Calculated properties

BaGeO3 in P212121, interstitial Ge, in the growth that favours it most by r2SCAN with HSE06 band edges → energy of formation for net charge +4 with the electron chemical potential at the VBM -7.69 eV, energy of formation for net charge +3 with the electron chemical potential at the VBM -5.39 eV, energy of formation for net charge +2 with the electron chemical potential at the VBM -4.00 eV, energy of formation for net charge 0 with the electron chemical potential at the VBM 4.51 eV, energy of formation for net charge -1 with the electron chemical potential at the VBM 8.48 eV
In$_4$Sn$_3$O$_{12}$ in P1, Sn monovacancy, site 1a at 0.26 0.08 0.54, in the growth that favours it most by r2SCAN with HSE06 band edges (remark: further charges may be stable) → energy of formation for net charge -2 with the electron chemical potential at the VBM 10.87 eV, energy of formation for net charge -3 with the electron chemical potential at the VBM 12.79 eV, energy of formation for net charge -4 with the electron chemical potential at the VBM 14.71 eV
Ga$_3$O$_3$(PO$_4$) in R3m, N-for-O substitution, site 3a at 0 0 0.82, in the growth that favours it most by r2SCAN with HSE06 band edges → energy of formation for net charge +1 with the electron chemical potential at the VBM 1.53 eV, energy of formation for net charge 0 with the electron chemical potential at the VBM 2.79 eV, energy of formation for net charge -1 with the electron chemical potential at the VBM 4.75 eV
Mg$_2$Ti$_3$O$_8$ in P6$_3$mc, O monovacancy, site 6c at 0.16 0.84 0.27, in the growth that favours it most by r2SCAN with HSE06 band edges (remark: further charges may be stable) → energy of formation for net charge +2 with the electron chemical potential at the VBM -5.88 eV, energy of formation for net charge +1 with the electron chemical potential at the VBM -2.50 eV
SnS2 in R-3m, Sm on Sn's site, site 6c at 0 0 0.44, in the growth that favours it most by r2SCAN+rVV10 with HSE06 band edges (remark: further charges may be stable) → energy of formation for net charge 0 with the electron chemical potential at the VBM 2.40 eV, energy of formation for net charge -1 with the electron chemical potential at the VBM 3.08 eV
Ag2SnTeSe2 in Cmc21, Sn on Ag's site, in the growth that favours it most by r2SCAN+rVV10 with HSE06 band edges (remark: further charges may be stable) → energy of formation for net charge +3 with the electron chemical potential at the VBM 0.62 eV, energy of formation for net charge +2 with the electron chemical potential at the VBM 0.49 eV, energy of formation for net charge +1 with the electron chemical potential at the VBM 0.14 eV, energy of formation for net charge 0 with the electron chemical potential at the VBM 0.88 eV
SrLaMgTaO$_6$ in Pc, F-for-O substitution, site 2a at 0.0 0.48 0.79, in the growth that favours it most by r2SCAN with HSE06 band edges (remark: further charges may be stable) → energy of formation for net charge +1 with the electron chemical potential at the VBM -3.57 eV, energy of formation for net charge 0 with the electron chemical potential at the VBM 1.33 eV
cubic double perovskite barium magnesium tungstate, Co-for-Mg substitution, in the growth that favours it most by r2SCAN with HSE06 band edges (remark: further charges may be stable) → energy of formation for net charge +3 with the electron chemical potential at the VBM -4.22 eV, energy of formation for net charge +2 with the electron chemical potential at the VBM -3.07 eV, energy of formation for net charge +1 with the electron chemical potential at the VBM -1.79 eV, energy of formation for net charge -1 with the electron chemical potential at the VBM 3.45 eV
CsCdP$_3$O$_9$ in Pnma, Cd interstitial, in the growth that favours it most by r2SCAN with HSE06 band edges (remark: further charges may be stable) → energy of formation for net charge +2 with the electron chemical potential at the VBM -4.17 eV, energy of formation for net charge +1 with the electron chemical potential at the VBM -1.36 eV, energy of formation for net charge 0 with the electron chemical potential at the VBM 2.04 eV
cubic pyrochlore yttrium pyrogermanate, O monovacancy, site 48f at 0.42 0.12 0.12, in the growth that favours it most by r2SCAN with HSE06 band edges (remark: further charges may be stable) → energy of formation for net charge +2 with the electron chemical potential at the VBM -4.47 eV, energy of formation for net charge +1 with the electron chemical potential at the VBM -0.99 eV, energy of formation for net charge 0 with the electron chemical potential at the VBM 2.37 eV, energy of formation for net charge -1 with the electron chemical potential at the VBM 7.39 eV, energy of formation for net charge -2 with the electron chemical potential at the VBM 12.54 eV
ordered AgIn$_{0.5}$Ga$_{0.5}$Te$_2$ in I$\bar{4}$, N-for-Te substitution, in the growth that favours it most by r2SCAN+rVV10 with HSE06 band edges → energy of formation for net charge 0 with the electron chemical potential at the VBM 3.28 eV, energy of formation for net charge -1 with the electron chemical potential at the VBM 3.32 eV
ordered Sr$_{0.5}$Ca$_{0.5}$Te$_{0.5}$Se$_{0.5}$ in R3m, Ca monovacancy, in the growth that favours it most by r2SCAN+rVV10 with HSE06 band edges → energy of formation for net charge +2 with the electron chemical potential at the VBM 1.66 eV, energy of formation for net charge -1 with the electron chemical potential at the VBM 2.53 eV, energy of formation for net charge -2 with the electron chemical potential at the VBM 3.34 eV
Mg$_2$GaPN$_4$ in Pmn2$_1$, Dy-for-Mg substitution, in the growth that favours it most by r2SCAN with HSE06 band edges (remark: further charges may be stable) → energy of formation for net charge +1 with the electron chemical potential at the VBM -0.71 eV, energy of formation for net charge -1 with the electron chemical potential at the VBM 6.42 eV
silver copper sulfide in Pnma, Cu interstitial, in the growth that favours it most by r2SCAN with HSE06 band edges → energy of formation for net charge +1 with the electron chemical potential at the VBM 0.17 eV, energy of formation for net charge 0 with the electron chemical potential at the VBM 1.30 eV, energy of formation for net charge -1 with the electron chemical potential at the VBM 2.76 eV
vanadium pentoxide in Cc, vanadium monovacancy, site 4a at 0 0.13 0, in the growth that favours it most by r2SCAN with HSE06 band edges → energy of formation for net charge -4 with the electron chemical potential at the VBM 15.08 eV, energy of formation for net charge -5 with the electron chemical potential at the VBM 16.98 eV
OsGa3 in P42/mnm, Os vacancy, in the growth that favours it most by r2SCAN with HSE06 band edges → energy of formation for net charge 0 with the electron chemical potential at the VBM 2.16 eV, energy of formation for net charge -2 with the electron chemical potential at the VBM 3.53 eV, energy of formation for net charge -3 with the electron chemical potential at the VBM 5.06 eV, energy of formation for net charge -4 with the electron chemical potential at the VBM 6.71 eV
niobium dioxide in P2$_1$/c, Nb monovacancy, in the growth that favours it most by r2SCAN with HSE06 band edges → energy of formation for net charge -1 with the electron chemical potential at the VBM 2.53 eV
Li4Ca2MgSi2N6 in C2/m, Al on Si's site, in the growth that favours it most by r2SCAN with HSE06 band edges (remark: further charges may be stable) → energy of formation for net charge +1 with the electron chemical potential at the VBM 1.94 eV, energy of formation for net charge 0 with the electron chemical potential at the VBM 1.48 eV, energy of formation for net charge -1 with the electron chemical potential at the VBM 2.42 eV
CuPdSbS$_3$ in P2$_1$2$_1$2$_1$, Sn-for-Sb substitution, in the growth that favours it most by r2SCAN with HSE06 band edges (remark: further charges may be stable) → energy of formation for net charge +1 with the electron chemical potential at the VBM 1.02 eV, energy of formation for net charge -1 with the electron chemical potential at the VBM 1.04 eV
La$_3$SbS$_6$ in Cmc2$_1$, Mg-for-La substitution, site 8b at 0.19 0.4 0.08, in the growth that favours it most by r2SCAN+rVV10 with HSE06 band edges (remark: further charges may be stable) → energy of formation for net charge 0 with the electron chemical potential at the VBM 1.02 eV, energy of formation for net charge -1 with the electron chemical potential at the VBM 1.65 eV
rock salt strontium oxide, Li interstitial defect, in the growth that favours it most by r2SCAN with HSE06 band edges → energy of formation for net charge +1 with the electron chemical potential at the VBM -2.06 eV, energy of formation for net charge 0 with the electron chemical potential at the VBM 2.71 eV
Se$_2$S in C2, N-for-S substitution, in the growth that favours it most by r2SCAN+rVV10 with HSE06 band edges → energy of formation for net charge +1 with the electron chemical potential at the VBM 3.15 eV, energy of formation for net charge 0 with the electron chemical potential at the VBM 3.44 eV, energy of formation for net charge -1 with the electron chemical potential at the VBM 4.26 eV
Sr2GaTaO6 in I4/m, N on O's site, site 4e at 0 0 0.25, in the growth that favours it most by r2SCAN with HSE06 band edges (remark: further charges may be stable) → energy of formation for net charge +1 with the electron chemical potential at the VBM 1.05 eV, energy of formation for net charge 0 with the electron chemical potential at the VBM 2.46 eV, energy of formation for net charge -1 with the electron chemical potential at the VBM 4.26 eV
Ta$_2$Pt$_3$Se$_8$ in Pbam, H interstitial defect, in the growth that favours it most by r2SCAN with HSE06 band edges → energy of formation for net charge +1 with the electron chemical potential at the VBM 0.15 eV, energy of formation for net charge 0 with the electron chemical potential at the VBM 1.28 eV
CsAgHfTe$_3$ in P2$_1$/m, Sr-for-Ag substitution, in the growth that favours it most by r2SCAN+rVV10 with HSE06 band edges → energy of formation for net charge +1 with the electron chemical potential at the VBM 1.86 eV, energy of formation for net charge 0 with the electron chemical potential at the VBM 2.59 eV
chalcopyrite cadmium silicon arsenide, H interstitial defect, in the growth that favours it most by r2SCAN with HSE06 band edges → energy of formation for net charge +1 with the electron chemical potential at the VBM 0.92 eV, energy of formation for net charge -1 with the electron chemical potential at the VBM 2.60 eV
Sr5Ga6O14 in P21/c, Co on Ga's site, site 4e at 0.1 0.73 0.74, in the growth that favours it most by r2SCAN with HSE06 band edges → energy of formation for net charge +2 with the electron chemical potential at the VBM -1.02 eV, energy of formation for net charge +1 with the electron chemical potential at the VBM -1.22 eV, energy of formation for net charge -1 with the electron chemical potential at the VBM 3.71 eV, energy of formation for net charge -2 with the electron chemical potential at the VBM 9.04 eV
bismuth orthoborate in P2$_1$/c, H interstitial defect, in the growth that favours it most by r2SCAN with HSE06 band edges → energy of formation for net charge +1 with the electron chemical potential at the VBM -1.23 eV, energy of formation for net charge 0 with the electron chemical potential at the VBM 2.21 eV, energy of formation for net charge -1 with the electron chemical potential at the VBM 4.25 eV
HgCdTe2 in Pmn21, N on Te's site, site 2a at 0 0.42 0.87, in the growth that favours it most by r2SCAN+rVV10 with HSE06 band edges → energy of formation for net charge +1 with the electron chemical potential at the VBM 4.40 eV, energy of formation for net charge 0 with the electron chemical potential at the VBM 4.03 eV, energy of formation for net charge -1 with the electron chemical potential at the VBM 4.06 eV
Rb$_2$Mg$_5$As$_4$ in Cmcm, H interstitial defect, in the growth that favours it most by r2SCAN+rVV10 with HSE06 band edges → energy of formation for net charge +1 with the electron chemical potential at the VBM 0.68 eV, energy of formation for net charge -1 with the electron chemical potential at the VBM 2.93 eV
Ca$_2$VO$_4$Cl in Pbcm, Li-for-Ca substitution, site 4d at 0.36 0.53 0.25, in the growth that favours it most by r2SCAN with HSE06 band edges (remark: further charges may be stable) → energy of formation for net charge 0 with the electron chemical potential at the VBM 1.82 eV, energy of formation for net charge -1 with the electron chemical potential at the VBM 3.37 eV
Cu$_2$ScGaO$_4$ in P$\bar{3}$m1, Cu monovacancy, in the growth that favours it most by r2SCAN with HSE06 band edges → energy of formation for net charge 0 with the electron chemical potential at the VBM 1.91 eV, energy of formation for net charge -1 with the electron chemical potential at the VBM 1.98 eV